At the MACE-MPA-0 (machine-learned potential) level, cubic NbN in Fm-3m, no. 225 shows a unit-cell volume of 88.15 Å³ and a number of formula units Z of 4. At the rSCAN level, tetragonal Ta2AuMg in P4/mmm, no. 123 shows a unit-cell volume of 71.94 Å³ and a number of atoms in the cell of 4. At the Stillinger-Weber (force field) level, monoclinic Cd4SSeTe2 in Cm, no. 8 shows a unit-cell volume of 478.9 Å³ and a number of formula units Z of 2. At the LDA level, cubic Cu2Se in Pn-3m, no. 224 shows a unit-cell volume (6 atoms) of 131.3 Å³ and a volume per atom of 21.88 Å³. According to PBEsol, cubic MgMoRuIr in F-43m, no. 216 has a unit-cell volume (Z = 4) of 231.5 Å³. At the GFN1-xTB (tight binding) level, hexagonal InAs in P63/mmc, no. 194 (remark: doubtful: it relaxed to a cell whose proportions differ from the given one's by over 8%) shows a unit-cell volume of 76.60 Å³ and a number of formula units Z of 2. At the r²SCAN level, trigonal Sc2TiC2 in P-3m1, no. 164 shows a unit-cell volume (5 atoms) of 72.30 Å³ and a volume per atom of 14.46 Å³. According to PET-MAD-S 1.6 (machine-learned potential), Cu has a unit-cell volume (4 atoms) of 45.85 Å³. According to PBEsol, tetragonal Ti6InAlC2 in P4/mmm, no. 123 has a unit-cell volume (10 atoms) of 144.9 Å³. At the r²SCAN level, orthorhombic Ca10As2S7 in Cmc21, no. 36 shows a unit-cell volume of 1868 Å³ and a number of formula units Z of 4. At the r²SCAN+SOC level, Be2ZnSe2Te in I-4m2 shows a unit-cell volume of 249.5 Å³, a number of formula units Z of 2 and a volume per atom of 20.79 Å³. At the r²SCAN+rVV10 level, orthorhombic EuInCl3 in Cmcm, no. 63 shows a unit-cell volume (Z = 4) of 590.2 Å³.